Crystal & Symmetry & Method & Result \\
\hline
SrVF4 & Cmc21 & r²SCAN+U & unit-cell volume (Z = 4) 343.0 Å³ \\
Ni9Al2Si & P4/mmm, #123 & PBEsol & unit-cell volume 128.5 Å³; number of formula units Z 1 \\
NaBi2FeO6 & R3 & r²SCAN+U & unit-cell volume (hexagonal axes, Z = 3) 404.7 Å³ \\
Li2PtSn & F-43m & r²SCAN & unit-cell volume 250.6 Å³; number of atoms in the cell 16 \\
Sc2PdZn & Fm-3m & LDA & unit-cell volume (16 atoms) 270.4 Å³ \\
Pd7Ni & Fm-3m, #225 & PBEsol & unit-cell volume (Z = 4) 452.8 Å³ \\
YTi2S4I & P4/mmm, #123 & SevenNet-l3i5 (machine-learned potential) & unit-cell volume (8 atoms) 212.6 Å³ \\
Hf5NbN6 & P2/m & vdW-DF-cx & unit-cell volume (Z = 1) 137.0 Å³ \\
BaLaRh & R-3m, #166 & r²SCAN+rVV10 & unit-cell volume (hexagonal axes, Z = 6) 662.4 Å³ \\
C10H14FeN4O12 & P-1, #2 & r²SCAN+rVV10 & unit-cell volume 353.8 Å³; number of formula units Z 1; volume per atom 8.628 Å³ \\
Fe2PtPd & Pmmm, #47 & EAM (force field) & unit-cell volume 52.02 Å³; number of atoms in the cell 4; volume per atom 13.00 Å³ \\
O3-KCrS2 & - & r²SCAN & unit-cell volume (hexagonal axes, Z = 3) 244.9 Å³; volume per atom 20.41 Å³ \\
Zr4Zn2S & C2/m, #12 & r²SCAN & unit-cell volume 271.7 Å³; number of formula units Z 2; volume per atom 19.41 Å³ \\
HfPt7 & Fm-3m, #225 & HSE12+SOC & unit-cell volume (32 atoms) 497.9 Å³; volume per atom 15.56 Å³ \\
ScBr2Cl & C2/m & r²SCAN+D3(BJ) & unit-cell volume (Z = 4) 468.4 Å³ \\
Cs2EuI4 & I4/mmm, #139 & r²SCAN+rVV10 & unit-cell volume (Z = 2) 744.5 Å³ \\
BiPtTiO6 & P2_12_12_1, #19 & HSE06+D3 & unit-cell volume 843.8 Å³; number of formula units Z 8 \\
TiVO4 & Cmmm, #65 & SevenNet-l3i5 (machine-learned potential) & unit-cell volume 126.0 Å³; number of formula units Z 2; volume per atom 10.50 Å³ \\
Rh3Sb & I4/mmm & r²SCAN & unit-cell volume (8 atoms) 121.1 Å³ \\
FeCoPd4Pt10 & C2/m, #12 & PET-OMat-S (machine-learned potential) & unit-cell volume 492.9 Å³; number of atoms in the cell 32; volume per atom 15.40 Å³ \\
Mg5HgO6 & C2/m & r²SCAN & unit-cell volume 246.5 Å³; number of formula units Z 2 \\
Cu5Si3 & P2_1/m, #11 & r²SCAN & unit-cell volume 1062 Å³; number of formula units Z 10 \\
Cr2NiRh6 & C2/m, #12 & r²SCAN & unit-cell volume (18 atoms) 240.3 Å³ \\
InAl2P2Sb & I-4m2, #119 & SCAN & unit-cell volume 298.1 Å³; number of formula units Z 2; volume per atom 24.84 Å³ \\